Simulation summary

Within DFT (r2SCAN), CaCu2Sn2 [C2/m] is found to have a unscreened plasma energy of free electrons of 5.29 eV, a least unscreened plasma energy over polarisations of 4.22 eV, a lowest plasmon of 12.90 eV, a sunlight absorbed by an opaque piece of 44 %, a daylight through a 10 nm film of 26 % and a width of hyperbolic range of 0.00 eV.